formula & symmetry & functional & result \\
\hline
hafnium titanium tin carbide HfTiSnC & P63mc & r2SCAN & hull distance 19 meV/atom; cohesive energy 6.28 eV/atom; DOS at the Fermi level 0.40 per eV per atom; unrenormalized Sommerfeld coefficient γ0 3.80 mJ/(mol K²); calculated density 9.19 g/cm3; SOC-corrected formation energy -0.798 eV/atom \\
Ti-Zn compound TiZn7 & R-3m & r2SCAN & hull distance 71 meV/atom; cohesive energy 1.93 eV/atom; DOS at the Fermi level 0.39 per eV per atom; unrenormalized Sommerfeld coefficient γ0 7.36 mJ/(mol K²); calculated density 7.23 g/cm3 \\